First-principles data

- ThB₄O₈ [C2/c]: DFT (r2SCAN) bulk over shear modulus 1.40, longitudinal sound speed 7.44 km/s, transverse sound speed 4.50 km/s, mean sound speed 4.97 km/s, Debye temperature 721 K, minimum lattice thermal conductivity 2.2 W/(m K)
- CaPd [Pnma]: DFT (r2SCAN) (remark: metallic, and in good metals electrons carry most of the heat) bulk over shear modulus 2.44, longitudinal sound speed 3.96 km/s, transverse sound speed 2.04 km/s, mean sound speed 2.28 km/s, Debye temperature 238 K, minimum lattice thermal conductivity 0.55 W/(m K)
- hexagonal perovskite RbMgH₃ [P6₃/mmc]: DFT (r2SCAN) bulk over shear modulus 1.16, longitudinal sound speed 5.12 km/s, transverse sound speed 3.25 km/s, mean sound speed 3.57 km/s, Debye temperature 438 K, minimum lattice thermal conductivity 1.1 W/(m K)
- Ta₄SnB₃ [P6₃/mmc]: DFT (r2SCAN) (remark: metallic, and in good metals electrons carry most of the heat) bulk over shear modulus 1.63, longitudinal sound speed 5.45 km/s, transverse sound speed 3.16 km/s, mean sound speed 3.51 km/s, Debye temperature 433 K, minimum lattice thermal conductivity 1.1 W/(m K)
- C11H9CeN2O7 [P-1]: r²SCAN+rVV10 bulk over shear modulus 2.27, longitudinal sound speed 4.37 km/s, transverse sound speed 2.30 km/s, mean sound speed 2.57 km/s, Debye temperature 349 K, minimum lattice thermal conductivity 1.0 W/(m K)
- Ag₄ZnIn [C2/m]: DFT (r2SCAN) (remark: metallic, and in good metals electrons carry most of the heat) bulk over shear modulus 3.67, longitudinal sound speed 3.63 km/s, transverse sound speed 1.62 km/s, mean sound speed 1.83 km/s, Debye temperature 210 K, minimum lattice thermal conductivity 0.57 W/(m K)
- CaPd₄ZnSn₂ [R3̄m]: DFT (r2SCAN) (remark: metallic, and in good metals electrons carry most of the heat) bulk over shear modulus 2.65, longitudinal sound speed 3.60 km/s, transverse sound speed 1.81 km/s, mean sound speed 2.02 km/s, Debye temperature 229 K, minimum lattice thermal conductivity 0.58 W/(m K)
- Cs₃CoCl₅ [I4/mcm]: r²SCAN+U+rVV10 bulk over shear modulus 1.75, longitudinal sound speed 2.87 km/s, transverse sound speed 1.64 km/s, mean sound speed 1.82 km/s, Debye temperature 168 K, minimum lattice thermal conductivity 0.33 W/(m K)
- Mg₃MnSe₄ [P4̄3m]: r²SCAN+rVV10 bulk over shear modulus 3.17, longitudinal sound speed 4.54 km/s, transverse sound speed 2.14 km/s, mean sound speed 2.41 km/s, Debye temperature 243 K, minimum lattice thermal conductivity 0.56 W/(m K)
- SrB2Se6 [Cmce]: r²SCAN+rVV10 bulk over shear modulus 2.58, longitudinal sound speed 3.18 km/s, transverse sound speed 1.61 km/s, mean sound speed 1.80 km/s, Debye temperature 185 K, minimum lattice thermal conductivity 0.42 W/(m K)
- Ca4GaSb [P4/mmm]: DFT (r2SCAN) (remark: metallic, and in good metals electrons carry most of the heat) bulk over shear modulus 1.48, longitudinal sound speed 4.63 km/s, transverse sound speed 2.76 km/s, mean sound speed 3.05 km/s, Debye temperature 282 K, minimum lattice thermal conductivity 0.54 W/(m K)
- Zr3Pt3In2Al [Amm2]: DFT (r2SCAN) (remark: metallic, and in good metals electrons carry most of the heat) bulk over shear modulus 2.14, longitudinal sound speed 4.75 km/s, transverse sound speed 2.55 km/s, mean sound speed 2.84 km/s, Debye temperature 317 K, minimum lattice thermal conductivity 0.77 W/(m K)
- Ca2AuSn2 [C2/m]: DFT (r2SCAN) (remark: metallic, and in good metals electrons carry most of the heat) bulk over shear modulus 1.74, longitudinal sound speed 3.88 km/s, transverse sound speed 2.21 km/s, mean sound speed 2.46 km/s, Debye temperature 245 K, minimum lattice thermal conductivity 0.52 W/(m K)
- Cu2AlSeS2 [Cc]: DFT (r2SCAN) (remark: metallic, and in good metals electrons carry most of the heat) bulk over shear modulus 2.89, longitudinal sound speed 5.23 km/s, transverse sound speed 2.55 km/s, mean sound speed 2.86 km/s, Debye temperature 319 K, minimum lattice thermal conductivity 0.80 W/(m K)
- NiSn₄ [P4/mmm]: DFT (r2SCAN) (remark: metallic, and in good metals electrons carry most of the heat) bulk over shear modulus 2.34, longitudinal sound speed 3.80 km/s, transverse sound speed 1.98 km/s, mean sound speed 2.22 km/s, Debye temperature 230 K, minimum lattice thermal conductivity 0.52 W/(m K)
- Sr₆Cu₃N₅ [P4₂mc]: DFT (r2SCAN) bulk over shear modulus 2.22, longitudinal sound speed 4.74 km/s, transverse sound speed 2.51 km/s, mean sound speed 2.81 km/s, Debye temperature 310 K, minimum lattice thermal conductivity 0.75 W/(m K)